ScTi3 (P63/mmc) / r²SCAN (remark: the magnetic order is undecided) / total magnetic moment per formula unit 0.02 μB
La2Rh2Cd (#127) / r²SCAN+rVV10 / net magnetic moment 0.00 μB/formula unit
SrMg2B30C6N24 (#147) / r²SCAN / magnetic moment per formula unit 0.00 μB
La2FeCuN (#123) / r²SCAN / net moment per formula unit 0.00 μB
BiSc2AlTe5 (P3m1) / r²SCAN+rVV10 / net magnetisation per formula unit 0.00 μB
Li3YNiSi2 (#129) / PBE / net magnetisation per formula unit 0.00 μB
Mg2Cu (Fddd) / r²SCAN / magnetic moment 0.00 μB per formula unit
CuGe2P3 (Imm2) / r²SCAN / magnetic moment per formula unit 0.00 μB
PbFCl-type calcium hydride bromide / r²SCAN / magnetic moment per formula unit 0.00 μB
ZrOs2Si2 (#57) / r²SCAN / magnetic moment 0.00 μB per formula unit
MnGeO4 (#84) / r²SCAN / magnetic moment 0.00 μB/formula unit
(NH4)3NaSn4F12 (P1) / r²SCAN / M_tot 0.00 μB per formula unit
Ti7MoN8 (#194) / r²SCAN / total spin moment 0.00 μB/formula unit
Lu2ScNi2 (#127) / PBE / net moment per formula unit 0.00 μB
HfSc2Mn3Ge3 (#38) / HSE06 (remark: another spin order may be lower) / net magnetic moment 10.74 μB per formula unit
orthorhombic perovskite NaOsO3 / rVV10 (remark: in its own antiferromagnetic order) / total spin moment per formula unit 0.00 μB
zinc titanium nitride (ZnTiN2) (#4) / r²SCAN+rVV10 / total spin moment per formula unit 0.00 μB
FeAlO2F2 (#109) / r²SCAN+rVV10 / magnetic moment 0.00 μB/formula unit
TiRhCoAl (#47) / LDA / total magnetic moment per formula unit 0.00 μB
ScTa2Fe3 (P4/mmm) / HSE06 (remark: other calculations of this phase find no net moment) / magnetic moment 5.13 μB/formula unit
CuAu-ordered copper gallium telluride / HSE06 / total magnetic moment per formula unit 0.00 μB
BaGa2B2O7 (#63) / r²SCAN / total magnetic moment 0.00 μB/formula unit
CoCu (Pm-3m) / LDA (remark: another spin order may be lower) / net magnetic moment 1.43 μB/formula unit
LiMgTiWO6 (R3) / r²SCAN+rVV10 / total magnetic moment 1.0 μB/formula unit
orthorhombic perovskite cadmium titanate (#62) / r²SCAN+U / net moment 0.00 μB/formula unit
Ba3CrO5 (#123) / r²SCAN / net moment per formula unit 0.00 μB
K5Te3 (I4/m) / PBE / magnetic moment per formula unit 0.00 μB
TiHf2NbO8 (#12) / BLYP (remark: another spin order may be lower) / magnetic moment 0.91 μB per formula unit
AlGeTe (R-3m) / vdW-DF3-opt2 / total spin moment 0.00 μB/formula unit
In2RuFeO6 (#146) / WC (remark: another spin order may be lower) / net moment per formula unit 3.60 μB
L10 GaMn (#123) / PBE (remark: not the ground state) / total magnetic moment per formula unit 0.00 μB
CdCl2-type NiCl2 (R-3m) / BLYP (remark: it relaxed far from the starting structure) / total spin moment 2.00 μB per formula unit